Computed values

Formula & Space group & Method & Coefficient of the T-linear term in the electronic heat capacity [mJ/(mol K²)] \\
\hline
ZrNbTiGe2 & #65 & PBEsol+DMFT & 7.775 \\